TaIr5Ga4 (P4/mmm) | DFT-r2SCAN | absorption cross section per unit volume of a small sphere in water from 400 to 700 nm: 14 μm²/μm³ | absorption cross section per unit volume of a small sphere in water from 700 to 1350 nm: 6.0 μm²/μm³
YRuZn₄ (F4̄3m, cubic) | DFT-r2SCAN | DOS near EF (about ±0.2 eV): 0.546 states/eV per atom